First-principles data

At the DFT (r2SCAN) level, LiMnVF6 [P42nm] shows a volume of the conventional unit cell (Z = 2) of 206.2 Å³ and a volume per atom of 11.46 Å³. At the r²SCAN+D4 level, lanthanum lutetium oxide (LaLuO₃) [C2/m] shows a conventional cell volume (Z = 4) of 292.1 Å³ and a volume per atom of 14.60 Å³. At the DFT (PBEsol) level, Y4Al2N [I4/mmm] shows a unit cell volume of 330.0 Å³ and a number of atoms in the cell of 14. According to DFT (PBE), Sc5Be6Si6 [P-31m] has a volume of the conventional unit cell of 255.7 Å³ and a number of formula units Z of 1. At the PBEsol+D3(BJ) level, ordered CdS₀.₅Te₀.₅ [P6₃mc] shows a volume of the conventional unit cell (8 atoms) of 227.4 Å³. At the DFT (r2SCAN) level, AgMgLa₃ [Cmcm] shows a conventional cell volume of 627.2 Å³, a number of formula units Z of 4 and a volume per atom of 31.36 Å³. At the DFT (r2SCAN) level, Ti₂Cr₃Na₃O₁₀ [Cm] shows a volume of the unit cell of 415.1 Å³ and a number of atoms in the cell of 36. According to optB88-vdW, W2Ru5Cu [Amm2] has a cell volume V (16 atoms) of 225.0 Å³ and a volume per atom of 14.06 Å³. At the DFT (r2SCAN) level, Rh₃Tc [R-3m] shows a volume of the conventional unit cell (hexagonal axes) of 332.2 Å³, a number of formula units Z of 6 and a volume per atom of 13.84 Å³. According to DFT (r2SCAN), Bi2PS2 [C2/m] has a unit-cell volume of 510.1 Å³, a number of atoms in the cell of 20 and a volume per atom of 25.51 Å³. At the rev-vdW-DF2 level, Ge4Se3Te [Pm] shows a unit-cell volume (8 atoms) of 197.6 Å³. At the DFT (r2SCAN) level, Co₉H [P-3m1] shows a unit cell volume of 196.4 Å³, a number of formula units Z of 2 and a volume per atom of 9.820 Å³.